Calculated properties

Formula; Symmetry; Functional; Result
N2H7PO4; P212121, orthorhombic; r2SCAN+rVV10; "Vzz(P) -3.38 ×10²¹ V/m²; quadrupole asymmetry parameter for phosphorus 0.98"
Zn3Pt5La2; Ibam, orthorhombic; r²SCAN; "Vzz(La) -1.51 ×10²¹ V/m²; modulus of the lanthanum nuclear quadrupole coupling e²Qq/h 7.52 MHz"
C20H28Cd3N2O20; P-1, triclinic; r2SCAN+rVV10; "Vzz(N) -7.79 ×10²¹ V/m²; quadrupole asymmetry parameter for nitrogen 0.31; modulus of the nitrogen nuclear quadrupole coupling e²Qq/h 3.85 MHz; maximum nitrogen nuclear quadrupole resonance (NQR) frequency 3.18 MHz"
RePbO4Cl; Pmn21, orthorhombic; r²SCAN; "Vzz(Cl) -3.67 ×10²¹ V/m²; quadrupole asymmetry parameter for chlorine 0.96; modulus of the chlorine nuclear quadrupole coupling e²Qq/h 7.26 MHz; maximum chlorine nuclear quadrupole resonance (NQR) frequency 4.15 MHz"
C4H4ClN3; P21/c, monoclinic; r2SCAN+rVV10; "Vzz(Cl) 33.4 ×10²¹ V/m²; quadrupole asymmetry parameter for chlorine 0.16; modulus of the chlorine nuclear quadrupole coupling e²Qq/h 66.1 MHz; maximum chlorine nuclear quadrupole resonance (NQR) frequency 33.2 MHz"
K2NaGaSb2; Ibam; r2SCAN+rVV10; "Vzz(Sb) -23.6 ×10²¹ V/m²; quadrupole asymmetry parameter for antimony 0.28; modulus of the antimony nuclear quadrupole coupling e²Qq/h 310 MHz; maximum antimony nuclear quadrupole resonance (NQR) frequency 91.5 MHz"
AlAu3Cu2; Cmmm, orthorhombic; r²SCAN; "Vzz(Al) -0.19 ×10²¹ V/m²; quadrupole asymmetry parameter for aluminum 0.74; modulus of the aluminum nuclear quadrupole coupling e²Qq/h 0.666 MHz; maximum aluminum nuclear quadrupole resonance (NQR) frequency 0.184 MHz"
La2RhAu3Ga4; P-4m2; r²SCAN; "Vzz(La) 3.91 ×10²¹ V/m²; quadrupole asymmetry parameter for lanthanum 0.15; modulus of the lanthanum nuclear quadrupole coupling e²Qq/h 19.5 MHz; maximum lanthanum nuclear quadrupole resonance (NQR) frequency 4.17 MHz; quadrupole asymmetry parameter for rhodium 0.00"
AlPt6Ni8; P-1, triclinic; r²SCAN; "Vzz(Al) 1.41 ×10²¹ V/m²; quadrupole asymmetry parameter for aluminum 0.26; modulus of the aluminum nuclear quadrupole coupling e²Qq/h 5.01 MHz; maximum aluminum nuclear quadrupole resonance (NQR) frequency 1.48 MHz"
SnCuMg3; Pmma, orthorhombic; r²SCAN; "Vzz(Cu) 0.74 ×10²¹ V/m²; quadrupole asymmetry parameter for copper 0.00; modulus of the copper nuclear quadrupole coupling e²Qq/h 3.95 MHz; maximum copper nuclear quadrupole resonance (NQR) frequency 1.98 MHz; Vzz(Sn) 8.41 ×10²¹ V/m²; quadrupole asymmetry parameter for tin 0.30"
HfPSe; Immm, orthorhombic; r²SCAN; "Vzz(Hf) -6.95 ×10²¹ V/m²; quadrupole asymmetry parameter for hafnium 0.47; modulus of the hafnium nuclear quadrupole coupling e²Qq/h 566 MHz; maximum hafnium nuclear quadrupole resonance (NQR) frequency 118 MHz; Vzz(P) 9.07 ×10²¹ V/m²; quadrupole asymmetry parameter for phosphorus 0.39"
La2CoCrO6; P21/c; r2SCAN+U; "Vzz(La) -9.85 ×10²¹ V/m²; quadrupole asymmetry parameter for lanthanum 0.28; modulus of the lanthanum nuclear quadrupole coupling e²Qq/h 49.1 MHz; maximum lanthanum nuclear quadrupole resonance (NQR) frequency 10.4 MHz; Vzz(Co) -2.04 ×10²¹ V/m²; quadrupole asymmetry parameter for cobalt 0.16"
BaK5I6; C2/m, monoclinic; r2SCAN+rVV10; "Vzz(Ba) -0.21 ×10²¹ V/m²; quadrupole asymmetry parameter for barium 0.32; modulus of the barium nuclear quadrupole coupling e²Qq/h 1.22 MHz; maximum barium nuclear quadrupole resonance (NQR) frequency 0.622 MHz"
Cu2AsSe3; Fdd2, orthorhombic; r²SCAN; "Vzz(As) -9.67 ×10²¹ V/m²; quadrupole asymmetry parameter for arsenic 0.08; modulus of the arsenic nuclear quadrupole coupling e²Qq/h 72.7 MHz; maximum arsenic nuclear quadrupole resonance (NQR) frequency 36.4 MHz"
Tl2ZnMg3Y2Gd; Amm2, orthorhombic; r²SCAN; "Vzz(Gd) 9.20 ×10²¹ V/m²; quadrupole asymmetry parameter for gadolinium 0.86; modulus of the gadolinium nuclear quadrupole coupling e²Qq/h 283 MHz; maximum gadolinium nuclear quadrupole resonance (NQR) frequency 158 MHz; Vzz(Y) 4.61 ×10²¹ V/m²; quadrupole asymmetry parameter for yttrium 0.97"
Pa2KCs2O7; I4/mmm, tetragonal; r²SCAN; "Vzz(Cs) 1.76 ×10²¹ V/m²; quadrupole asymmetry parameter for cesium 0.00; modulus of the cesium nuclear quadrupole coupling e²Qq/h 0.146 MHz; maximum cesium nuclear quadrupole resonance (NQR) frequency 0.031 MHz; Vzz(K) -0.26 ×10²¹ V/m²; quadrupole asymmetry parameter for potassium 0.00"